Compound, Space group, Method, Result
TaMoAu, Cmmm, r2SCAN meta-GGA, cell volume per atom 16.8 Å3/atom
C12H7Cl3, P-1, r2SCAN+rVV10, formation energy -0.04 eV/atom